DFT results

At the DFT-r2SCAN level, Y2Mg4C3Se (P21/m) shows a conventional cell volume of 763.6 Å³ and a number of formula units Z of 4.

According to DFT-r2SCAN, Cu2In3 (P-3m1) has a conventional cell volume of 96.26 Å³ and a number of atoms in the cell of 5.

According to DFT-r2SCAN, Hf2TiN4 (P21/c) has a conventional cell volume of 310.8 Å³ and a number of atoms in the cell of 28.

According to r2SCAN+rVV10, Cs4MgGe3Cl12 (R3m) has a conventional cell volume (hexagonal axes, Z = 3) of 1701 Å³.

At the DFT-r2SCAN level, SbScO3 (R3m) shows a conventional cell volume (hexagonal axes, 15 atoms) of 221.8 Å³.

According to DFT-PBEsol, Mn6Fe6Pt2CoNi (I4mm) (remark: doubtful) has a conventional cell volume (Z = 2) of 354.9 Å³.

At the DFT-r2SCAN level, LiCo2SbSe4 (I-42m) shows a conventional cell volume (Z = 2) of 355.6 Å³ and a volume per atom of 22.23 Å³.

At the MACE-MPA-0+D3(BJ) (machine-learned potential) level, BiAgSeTe (R-3m) shows a conventional cell volume (hexagonal axes, Z = 6) of 676.1 Å³.

At the rVV10 level, GeSc3SbSe7 (P3m1) shows a conventional cell volume of 304.8 Å³, a number of atoms in the cell of 12 and a volume per atom of 25.40 Å³.

According to MACE-MPA-0 (machine-learned potential), SnGe2Si7 (P1) has a conventional cell volume of 223.0 Å³ and a number of atoms in the cell of 10.

At the DFT-PBEsol level, wurtzite InP (P63mc) shows a conventional cell volume of 101.6 Å³ and a number of atoms in the cell of 4.

According to DFT-PBEsol, Zn5S3Te2 (C2) has a conventional cell volume of 446.7 Å³ and a number of formula units Z of 2.

According to r2SCAN+SOC, NbVW2 (Fm-3m) has a conventional cell volume (16 atoms) of 250.0 Å³.

At the SevenNet-l3i5 (machine-learned potential) level, Al5GaP2As4 (C2) shows a conventional cell volume of 429.5 Å³ and a number of atoms in the cell of 24.

At the r2SCAN+U level, Cr2TiVO8 (Imm2) shows a conventional cell volume of 236.9 Å³, a number of atoms in the cell of 24 and a volume per atom of 9.870 Å³.

According to PBE+D4, TlAuP2 (R3m) has a conventional cell volume (hexagonal axes) of 287.6 Å³ and a number of atoms in the cell of 12.

According to DFT-PBEsol, Ti5SnGa2O2 (Amm2) has a conventional cell volume (20 atoms) of 289.5 Å³ and a volume per atom of 14.47 Å³.

According to DFT-r2SCAN, Sr2CaTi3O9 (P4/mmm) has a conventional cell volume (Z = 1) of 176.4 Å³ and a volume per atom of 11.76 Å³.

At the r2SCANh level, Ba4W3S7 (Fm-3m) shows a conventional cell volume (Z = 8) of 2944 Å³ and a volume per atom of 26.29 Å³.

According to r2SCAN+rVV10, K3Pm2AcSe6 (C2/m) has a conventional cell volume (24 atoms) of 752.4 Å³.

According to GFN1-xTB (tight binding), SnSiGe2 (R3m) has a conventional cell volume (hexagonal axes, 12 atoms) of 304.2 Å³.

According to DFT-HSE06, B4AlSb3As2 (Imm2) has a conventional cell volume of 357.9 Å³, a number of atoms in the cell of 20 and a volume per atom of 17.89 Å³.

At the DFT-r2SCAN level, ordered Cd0.5Zn0.5O (P-4m2) shows a conventional cell volume of 55.37 Å³ and a number of atoms in the cell of 4.

At the DFT-PBEsol level, AgInSe2 (C2/m) shows a conventional cell volume (Z = 2) of 173.4 Å³ and a volume per atom of 21.67 Å³.

According to DFT-r2SCAN, Mn4Ni5 (I4/mmm) (remark: not the ground state) has a conventional cell volume (Z = 2) of 219.9 Å³ and a volume per atom of 12.21 Å³.

At the DFT (LDA) level, Ru2CO (R3m) shows a conventional cell volume (hexagonal axes) of 123.1 Å³, a number of atoms in the cell of 12 and a volume per atom of 10.26 Å³.

At the PET-OMAD-S (machine-learned potential) level, ScPTe (P4/nmm) shows a conventional cell volume (Z = 2) of 128.9 Å³.

According to mBEEF, HfRhCuZn (I-4m2) has a conventional cell volume of 117.1 Å³ and a number of atoms in the cell of 8.

At the DFT-r2SCAN level, AgCuTiTe3 (C2/m) shows a conventional cell volume of 605.5 Å³ and a number of formula units Z of 4.

At the DFT-r2SCAN level, YbNi2Sn (Pm-3m) (remark: doubtful) shows a conventional cell volume of 269.6 Å³ and a number of atoms in the cell of 16.

According to DFT-PBEsol, Al6Co2Ni (P-31m) has a conventional cell volume (Z = 1) of 120.5 Å³ and a volume per atom of 13.39 Å³.

According to MACE-MPA-0 (machine-learned potential), Zr3CdC (Cmcm) has a conventional cell volume of 381.0 Å³ and a number of atoms in the cell of 20.